DFT results

compound & symmetry & method & total magnetic moment [μB/formula unit] \\
\hline
Cu$_3$Ga$_2$Al$_3$ & R3m & DFT-r2SCAN & 0.00 \\